Mg-Pt-In compound Mg4Pt15In (P4/mmm, No. 123)
functional: DFT (r2SCAN)
width of the hyperbolic region: 0.00 eV
mean imaginary dielectric constant ε₂ due to interband transitions at wavelengths of 800 to 2500 nm: 35

K3Pu3GeS8 (R-3m)
functional: r2SCAN+rVV10
nearest-neighbour Ge–S distance: 2.65 Å
nearest-neighbour Pu–S distance: 2.73 Å
nearest-neighbour K–S distance: 3.14 Å

silver magnesium gallium selenide (AgMg2GaSe4) (I-42m, No. 121), at a temperature of 300 K
functional: r2SCAN+rVV10
cutoff frequency for 50% of the phonon heat transport: 24 cm⁻¹
cutoff frequency for 90% of the phonon heat transport: 94 cm⁻¹

barium mercury sulfide (Ba2HgS3) (Pnma, No. 62), (100) facet, top layer Ba, then S (out of HgS), Ba, S, Hg (out of HgS) and S, from the bulk band edges
functional: r2SCAN+rVV10
surface electron affinity χ: 1.4 eV

Hf-V-W compound HfVW (P4/nmm, No. 129)
functional: DFT-PBEsol
elastic modulus C33: 226.8 GPa
elastic modulus C44: 28.57 GPa
isotropically averaged Drude plasma energy: 5.167 eV
intraband plasma energy for polarisation parallel to the basal plane: 5.709 eV
Drude plasma energy ħω_p along the c axis: 3.861 eV
direction-averaged ρλ: 7.354 10⁻¹⁶ Ω m²

titanium gold arsenide (Ti6AuAs2) (P-62m, No. 189)
functional: DFT (r2SCAN)
nearest-neighbour Ti–Au distance: 2.56 Å
nearest-neighbour Ti–As distance: 2.60 Å

rubidium potassium gold arsenide (RbK2Au3As2) (R-3m, No. 166)
functional: r2SCAN+rVV10
CBM effective mass: 0.24 mₑ

palladium thallium arsenide (PdTlAs) (C2/m, No. 12)
functional: DFT (r2SCAN)
remark: with spin-orbit coupling
energy above the lowest-energy combination of other phases: 46 meV/atom